Computed values

crystal  space group  functional  remark  highest optical phonon frequency at Γ [1/cm]
titanium orthosilicate  I-4  DFT-r2SCAN  without LO-TO splitting  1081